compound, space group, case, method, remark, result
FGdHI, R-3m, -, r2SCAN+rVV10, -, principal component of the electric field gradient at the gadolinium site 2.55 ×10²¹ V/m²; EFG asymmetry (Gd) 0.01; Gd quadrupolar coupling magnitude 78.2 MHz; Gd NQR frequency ν_NQR (highest line) 39.1 MHz; principal component of the electric field gradient at the hydrogen site -0.45 ×10²¹ V/m²; EFG asymmetry (H) 0.00
BaPtWO6, P312, -, r2SCAN+D3(BJ), -, lowest ω_opt(Γ) (< 0 if imaginary) 81.15 cm-1; average high-frequency dielectric constant 4.734; static refractive index n(0) averaged over directions 2.176; double refraction (ne − no) -0.508
SiO₂(100) (P4₁2₁2) on BaTiO₃(11-20) (R3m), -, -, r2SCAN+rVV10, -, minimum atom–atom distance between film and substrate 1.60 Å
Ti5CrIr4, P4/mmm, -, r²SCAN, elastically unstable, elastic constant C11 146 GPa; elastic constant C12 298 GPa; elastic constant C13 170 GPa; elastic constant C33 359 GPa; elastic constant C44 84.0 GPa; elastic constant C66 96.1 GPa
FeZn₄, I4/m, -, r²SCAN, -, average Bader volume per Fe atom 13.2 Å³; average Bader volume per Zn atom 13.4 Å³
Ba₃O₂S, P-3m1, -, r²SCAN, -, E_above_hull 76 meV atom⁻¹; cohesive energy per atom 5.03 eV per atom; ρ 5.33 g/cc
La₂Mn₂O₃Se₂, I4/mmm, "(101) surface plane, top layer a half layer of MnO, then La", r²SCAN, -, local moment on the manganese atoms nearest the surface 3.91 μB
Sb₂Se₂Te, R3m, "Va(Te) center, Δμ at the growth limit of lowest defect ΔHf", r2SCAN+rVV10 with HSE06 band edges, further charges may be stable, "defect formation energy ΔHD,q (q = +2, EF = EV) 0.61 eV; defect formation energy ΔHD,q (q = 0, EF = EV) 1.35 eV"
La₈NS₃Te₃, R-3m, -, r2SCAN+rVV10, -, modulus of rigidity 33.9 GPa; modulus of elasticity 86.2 GPa; ν 0.27; ρ 5.89 g/cc; bulk modulus B 63.1 GPa; elastic anisotropy (universal index) 1.4
MgCd4Te5, R3m, -, r2SCAN+SOC, -, σaa/τ at zero doping and T = 600 K 3.4e-05 ×10¹⁸ per Ω m s; σaa/τ at zero doping and T = 900 K 0.0029 ×10¹⁸ per Ω m s
LaSi₆Y₂, P6/mmm, -, r²SCAN, -, mean Bader charge on lanthanum atoms 1.36 e; mean Bader charge on yttrium atoms 1.65 e; mean Bader charge on silicon atoms -0.77 e
copper(II) hexafluorosilicate, P-1, -, r²SCAN, -, hole effective mass at 19 degrees from the direction perpendicular to the ab plane 27 mₑ